Calculated properties

## VCs2Se3 (Cmcm)
r2SCAN results
shear elastic modulus: 11 GPa
elastic modulus (E): 28 GPa

## YCu4In (F-43m)
r2SCAN results
shear elastic modulus: 57.3 GPa
elastic modulus (E): 148 GPa
negative ratio of transverse to axial strain: 0.29
ρ_calc: 8.22 g/cm^3
bulk modulus under hydrostatic loading: 116 GPa
universal anisotropy: 0.15

## MnCr2 (I4/mmm)
r2SCAN results
shear elastic modulus: 83.1 GPa
elastic modulus (E): 192 GPa
negative ratio of transverse to axial strain: 0.15
ρ_calc: 6.35 g/cm^3
bulk modulus under hydrostatic loading: 91.4 GPa
universal anisotropy: 0.39

## spinel Y2CdTe4 (Fd-3m)
r2SCAN results
shear elastic modulus: 15 GPa
elastic modulus (E): 40 GPa

## RhBe (Pm-3m)
r2SCAN results
shear elastic modulus: 113 GPa
elastic modulus (E): 290 GPa
negative ratio of transverse to axial strain: 0.29
ρ_calc: 8.80 g/cm^3
bulk modulus under hydrostatic loading: 226 GPa
universal anisotropy: 0.11
measured: density 9.036 g/cm³ (X-ray density)

## Sc4SiS2 (Cmcm)
r2SCAN results
shear elastic modulus: 52.0 GPa
elastic modulus (E): 132 GPa
negative ratio of transverse to axial strain: 0.27
ρ_calc: 3.35 g/cm^3
bulk modulus under hydrostatic loading: 95.1 GPa
universal anisotropy: 0.44

## FeCr3Mo2 (R-3m)
r2SCAN results
shear elastic modulus: 83.8 GPa
elastic modulus (E): 226 GPa
negative ratio of transverse to axial strain: 0.35
ρ_calc: 8.69 g/cm^3
bulk modulus under hydrostatic loading: 247 GPa
universal anisotropy: 0.26

## SnMg2GeSb4 (I-4)
r2SCAN results
shear elastic modulus: 20 GPa
elastic modulus (E): 51 GPa

## MgCuLaS3 (P2_1/m)
r2SCAN results
shear elastic modulus: 37.3 GPa
elastic modulus (E): 94.7 GPa
negative ratio of transverse to axial strain: 0.27
ρ_calc: 4.41 g/cm^3
bulk modulus under hydrostatic loading: 66.0 GPa
universal anisotropy: 0.41

## Ba2GeO4 (P2_1/m)
r2SCAN results
shear elastic modulus: 18.4 GPa
elastic modulus (E): 49.3 GPa
negative ratio of transverse to axial strain: 0.34
ρ_calc: 5.41 g/cm^3
bulk modulus under hydrostatic loading: 47.0 GPa
universal anisotropy: 1.3
measured: Ba2GeO4 (orthorhombic, Pnma): density 5.71 g/cm³

## AlY (Cmcm)
r2SCAN results
shear elastic modulus: 36 GPa
elastic modulus (E): 92 GPa

## Mn3NiCu2O8 (R-3m)
r2SCAN+U results
shear elastic modulus: 57.8 GPa
elastic modulus (E): 156 GPa
negative ratio of transverse to axial strain: 0.35
ρ_calc: 5.58 g/cm^3
bulk modulus under hydrostatic loading: 172 GPa
universal anisotropy: 0.48

## Sn4PtIrBa2 (Amm2)
r2SCAN results
shear elastic modulus: 25.9 GPa
elastic modulus (E): 68.1 GPa
negative ratio of transverse to axial strain: 0.32
ρ_calc: 8.69 g/cm^3
bulk modulus under hydrostatic loading: 59.0 GPa
universal anisotropy: 1.2

## Pt7Ni2Ca3 (R-3m)
r2SCAN results
shear elastic modulus: 66.0 GPa
elastic modulus (E): 173 GPa
negative ratio of transverse to axial strain: 0.31
ρ_calc: 12.6 g/cm^3
bulk modulus under hydrostatic loading: 153 GPa
universal anisotropy: 0.41

## AgCuIn2S4 (I-4)
r2SCAN results
shear elastic modulus: 20 GPa
elastic modulus (E): 55 GPa

## Hf2S3 (C2/m)
r2SCAN results
shear elastic modulus: 55 GPa
elastic modulus (E): 138 GPa

## Ga2CoNb6 (P-62m)
r2SCAN results
shear elastic modulus: 85.3 GPa
elastic modulus (E): 222 GPa
negative ratio of transverse to axial strain: 0.30
ρ_calc: 8.38 g/cm^3
bulk modulus under hydrostatic loading: 186 GPa
universal anisotropy: 0.04

## Lu3TbBr6 (P2/m)
r2SCAN+rVV10 results
shear elastic modulus: 12 GPa
elastic modulus (E): 29 GPa

## VWB3 (Cmcm)
r2SCAN results
shear elastic modulus: 229 GPa
elastic modulus (E): 556 GPa
negative ratio of transverse to axial strain: 0.21
ρ_calc: 10 g/cm^3
bulk modulus under hydrostatic loading: 322 GPa
universal anisotropy: 0.09

## AlGa7La2 (P-4m2)
r2SCAN results
shear elastic modulus: 25.9 GPa
elastic modulus (E): 69.5 GPa
negative ratio of transverse to axial strain: 0.34
ρ_calc: 6.45 g/cm^3
bulk modulus under hydrostatic loading: 72.1 GPa
universal anisotropy: 2.8

## Cu5FeAl2Cr2O10 (C2/m)
r2SCAN+U results
shear elastic modulus: 64 GPa
elastic modulus (E): 172 GPa

## AuAg2SiSe4 (I-42m)
r2SCAN+rVV10 results
shear elastic modulus: 12.0 GPa
elastic modulus (E): 33.8 GPa
negative ratio of transverse to axial strain: 0.41
ρ_calc: 6.43 g/cm^3
bulk modulus under hydrostatic loading: 61.7 GPa
universal anisotropy: 1.1

## MgBiBa2S5 (Cmc2_1)
r2SCAN+rVV10 results
shear elastic modulus: 19.2 GPa
elastic modulus (E): 50.4 GPa
negative ratio of transverse to axial strain: 0.31
ρ_calc: 4.66 g/cm^3
bulk modulus under hydrostatic loading: 43.5 GPa
universal anisotropy: 0.83

## Ca2YNbO6 (Pc)
r2SCAN results
shear elastic modulus: 64.7 GPa
elastic modulus (E): 166 GPa
negative ratio of transverse to axial strain: 0.28
ρ_calc: 4.56 g/cm^3
bulk modulus under hydrostatic loading: 124 GPa
universal anisotropy: 0.24